DFT-r2SCAN predicts that tetragonal MgHfIrPt (I-4m2, No. 119) has a ρλ figure of merit along the worst transport axis of 80.5 ×10⁻¹⁶ Ω m². DFT-HSE06 gives tetragonal InGa2Al2P5 (I-4m2, No. 119) a theoretical min. direct gap of 2.120 eV. perturbation theory (r2SCAN) predicts that orthorhombic Na2SiO3 (sodium metasilicate) (Cmc21, No. 36) has an ε_∞ (AMSET input) of 2.3. r2SCAN+U gives monoclinic ZnMnSi2O6 (C2/c, No. 15) (at 300 kelvin) a median mean free path of heat carriers of 25 nm, a median v_g of heat-carrying phonons of 3.3 km/s and a median relaxation time τ of the heat carriers of 6.5 ps. DFT-r2SCAN gives monoclinic YFe11Si (C2/m, No. 12) a ΔH_f of -0.07 eV per atom. DFT-r2SCAN gives tetragonal Zr2FePtBi2 (I-42d, No. 122) a per-atom electron population of the occupied Zr(4d) states of 3.1, an occupied Zr 4d band centre relative to the VBM of -2.12 eV, a per-atom electron population of the occupied Fe(3d) states of 7.2, an occupied Fe 3d band centre relative to the VBM of -0.93 eV, a per-atom electron population of the occupied Pt(5d) states of 8.9 and an occupied Pt 5d band centre relative to the VBM of -4.08 eV. DFT-r2SCAN predicts that tetragonal ZrTa2N (P4/nmm, No. 129) has a lowest zone-center optical phonon frequency (negative if imaginary) of 76.46 cm-1. WC predicts that rhombohedral MgSc4PtCu2 (R-3m, No. 166) has a near-Fermi-level density of states (DOS, window half-width ≈ 0.2 eV) of 0.796 states/eV per atom. r2SCAN+U predicts that FeNb3(PO4)6 (R3) has a Pugh's ratio B/G of 1.62, a longitudinal wave speed c_L of 6.27 km/s, a S-wave velocity V_S of 3.65 km/s, an average sound speed v_avg of 4.05 km/s, a θ_D of 499 K and a minimum phonon thermal conductivity of 1.3 W/mK. r2SCAN with HSE06 band edges gives Al_Hf in monoclinic Hf3SnO8 (P2, No. 3) (1c site (0.5, 0.5, 0)) an acceptor ionization energy (0/-1) of 1.49 eV and an acceptor level (0/-1) below E_c of 4.02 eV. r2SCAN+rVV10 predicts that rhombohedral SmH2I (R-3m, No. 166) has an iodine electric field gradient (V_zz) of 9.14 ×10²¹ V/m², an EFG asymmetry parameter η at the I site of 0.00, a magnitude of the I quadrupole coupling constant of 152 MHz and a maximum iodine nuclear quadrupole resonance (NQR) frequency of 45.6 MHz. r2SCAN with HSE06 band edges predicts that CaAl2 on a 6H-SiC (000-1) substrate (remark: this method failed its lab check) has a Schottky barrier Φ_n of 1.25 eV and a Schottky barrier Φ_p of 1.66 eV. r2SCAN+rVV10 and PBEsol+U gives orthorhombic BaSrMnTe3 (Cmcm, No. 63) a static relative permittivity of 11.9. DFT-r2SCAN predicts that monoclinic PbNbP2O8 (C2/m, No. 12) (in the BaNbP2O8 lattice) has a lowest zone-center optical phonon frequency (negative if imaginary) of -57.99 cm-1. DFT-r2SCAN gives tetragonal LiBeP (P4/nmm, No. 129) (at 300 kelvin) a median mean free path of heat carriers of 13 nm, a median v_g of heat-carrying phonons of 4.5 km/s and a median relaxation time τ of the heat carriers of 3.2 ps. DFT-r2SCAN gives SeS2 (P1) a powder d_eff of 12.9 pm/V, a maximum SHG coefficient d for parallel pump and harmonic polarizations of 25.9 pm/V and a Miller's delta of 0.178 pm/V.